According to r²SCAN, tetragonal Mg4ZnO5 (space group I4/m) has a calculated energy gap of 4.1 eV.

According to HSE06, K4H2ClBr (space group P2/m) (+3% biaxial strain in the (001) plane) has a calculated energy gap of 4.6 eV.

According to HSE06, NaMn2CrF8 (space group Cmmm) has a calculated energy gap of 3.9 eV.

According to HSE12, tetragonal NaLaVO4 (space group P4/nmm) (-2.25% uniaxial strain along [001], other dimensions held) (remark: not the ground state) has a calculated energy gap of 3.3 eV.

According to r²SCAN+rVV10, RbMgAuS2 (space group Cmme) has a calculated energy gap of 2.5 eV.

At the TASK level, LuScTi2O7 (space group C2) shows a calculated energy gap of 4.6 eV.

At the HSE06 level, monoclinic Ag2CdSnSe3S (space group Cm) shows a calculated energy gap of 0.8 eV.

At the HSE06 level, (N2H5)2(C6O4Cl2) (space group P21/c) shows a calculated energy gap of 2.4 eV.

At the r²SCAN+U level, tetragonal BiFeO4 (space group I41/a) shows a calculated energy gap of 0.2 eV.

At the DD-r²SCANH level, tetragonal BeSiP2 (space group I-42d) shows a calculated energy gap of 2.0 eV.

According to HSE06, monoclinic SrPd3Si2 (space group C2/m) has a calculated energy gap of 0.0 eV.

According to r²SCAN+rVV10, tetragonal NiInSn (space group I4/mmm) (on the lattice of NiAuSn) has a calculated energy gap of 0.0 eV.

According to r²SCAN, monoclinic MnCo3B4 (space group Pm) has a calculated energy gap of 0.0 eV.

At the HSE06 level, orthorhombic AgBiNpS4 (space group Imma) shows a calculated energy gap of 1.6 eV.

According to LDA, trigonal SbBr3 (space group P-31m) has a calculated energy gap of 2.0 eV.

According to evGW0@r²SCAN, cubic CrAl (space group Fd-3m) (-1.5% biaxial strain in the (110) plane) has a calculated energy gap of 1.1 eV.